DFT results

Within self-consistent phonons (a learned potential corrected by r²SCAN, on DFT's structure as the potential relaxed it when warm), the calcium cadmium antimonide CaCd2Sb2 in P-3m1, no. 164 (temperature: 600) is found to have a temperature from which it is stable by SCPH in a potential corrected to r2SCAN of 0.0 K.